Computed values

According to PBEsol+DMFT, Al3 Ge3 Nb2 Ni4 [I4/mmm, no. 139] has an electronic specific-heat coefficient γ of 6.16 mJ/(mol K²). At the PBEsol+DMFT level, C1 N2 Ti3 Zr3 [P31m, no. 157] (SL with (m, n) = (1, 1)) shows an electronic specific-heat coefficient γ of 33.372 mJ/(mol K²). At the PBEsol+DMFT level, TiAgZn [P-6m2] shows an electronic specific-heat coefficient γ of 6.465 mJ/(mol K²). At the PBEsol+DMFT level, Cu1 Na2 S4 Sb1 [Amm2, no. 38] (+1.5% isotropic strain within the (001) plane) shows an electronic specific-heat coefficient γ of 9.328 mJ/(mol K²).